Computed values

r²SCAN run on CaNi4Ir (Cmmm) finished: mean Bader charge (Ca) = 1.39 e, mean Bader charge (Ni) = -0.13 e, mean Bader charge (Ir) = -0.87 e
r²SCAN run on Hf₃Rh₂V (P4/mmm, no. 123) finished: mean Bader charge (Hf) = 1.25 e, mean Bader charge (V) = -0.38 e, mean Bader charge (Rh) = -1.69 e
r2SCAN+U run on F₄MgMn (P2₁/c, no. 14) finished: mean Bader charge (Mg) = 1.80 e, mean Bader charge (Mn) = 1.66 e, mean Bader charge (F) = -0.86 e
r2SCAN+rVV10 run on C₉H₆CrO₃ (P2₁/m, no. 11) finished: mean Bader charge (Cr) = 1.18 e, mean Bader charge (H) = 0.11 e, mean Bader charge (C) = 0.21 e, mean Bader charge (O) = -1.23 e